Calculated properties

TaRu3Si2 [P4/mmm] / OFR2 / volume of the conventional unit cell (6 atoms) 80.25 Å³
Rb2SiSb2 [Ibam] / HSE06 / conventional cell volume 792.1 Å³ / number of atoms in the cell 20
cubic Na₃SbSe₃ [#198] / LDA / unit cell volume (28 atoms) 676.6 Å³ / volume per atom 24.16 Å³
RaLaFe2O5 [Pmma] / r²SCAN / unit-cell volume 249.3 Å³ / number of formula units Z 2 / volume per atom 13.85 Å³
delafossite YCuO₂ [#166] / r²SCAN / cell volume (hexagonal axes) 183.7 Å³ / number of formula units Z 3
cubic perovskite SrNbO₃ / GGA-PBEsol / volume of the unit cell (5 atoms) 64.62 Å³
orthorhombic HfTiN [#65] / r²SCAN / unit-cell volume (Z = 4) 165.4 Å³
L21 Ni₂MnSn / GGA-PBEsol / conventional cell volume 211.9 Å³ / number of formula units Z 4 / volume per atom 13.24 Å³